{"compound": "γ-Mg2GeO4", "method": "r2SCAN", "mean longitudinal optical phonon energy [meV]": 87}
{"compound": "alpha-YSF", "space_group": "No. 129", "method": "r2SCAN", "mean longitudinal optical phonon energy [meV]": 46}
{"compound": "Sr3Si2P4", "space_group": "No. 15", "method": "r2SCAN+rVV10 and r2SCAN", "mean longitudinal optical phonon energy [meV]": 31}
{"compound": "PbZrO3", "space_group": "No. 148", "method": "r2SCAN+rVV10 and r2SCAN", "mean longitudinal optical phonon energy [meV]": 67}